First-principles data

[DFT-r2SCAN] CrGaPt2O8 (Cmmm): absorption cross section per unit volume of a small sphere in water from 400 to 700 nm = 6.5 μm²/μm³, absorption cross section per unit volume of a small sphere in water from 700 to 1350 nm = 8.4 μm²/μm³
[DFT-r2SCAN] InPd5Mg4 (P4/mmm): absorption cross section per unit volume of a small sphere in water from 400 to 700 nm = 35 μm²/μm³, absorption cross section per unit volume of a small sphere in water from 700 to 1350 nm = 2.6 μm²/μm³
[DFT-r2SCAN] InCo4Ti5 (P4/mmm): absorption cross section per unit volume of a small sphere in water from 400 to 700 nm = 9.2 μm²/μm³, absorption cross section per unit volume of a small sphere in water from 700 to 1350 nm = 5.7 μm²/μm³
[DFT-r2SCAN] Rh3Ta (R-3m): absorption cross section per unit volume of a small sphere in water from 400 to 700 nm = 6.2 μm²/μm³, absorption cross section per unit volume of a small sphere in water from 700 to 1350 nm = 4.3 μm²/μm³
[DFT-r2SCAN] Ga2Pd2MgSc (P-3m1): absorption cross section per unit volume of a small sphere in water from 400 to 700 nm = 23 μm²/μm³, absorption cross section per unit volume of a small sphere in water from 700 to 1350 nm = 5.5 μm²/μm³
[DFT-r2SCAN] Al4Cu4Sr (I4/m): absorption cross section per unit volume of a small sphere in water from 400 to 700 nm = 13 μm²/μm³, absorption cross section per unit volume of a small sphere in water from 700 to 1350 nm = 3.3 μm²/μm³
[DFT-r2SCAN] Ga3Cu2Hf (Cmmm): absorption cross section per unit volume of a small sphere in water from 400 to 700 nm = 13 μm²/μm³, absorption cross section per unit volume of a small sphere in water from 700 to 1350 nm = 5.9 μm²/μm³
[DFT-r2SCAN] AuPtRhHf (I-4m2): absorption cross section per unit volume of a small sphere in water from 400 to 700 nm = 12 μm²/μm³, absorption cross section per unit volume of a small sphere in water from 700 to 1350 nm = 4.3 μm²/μm³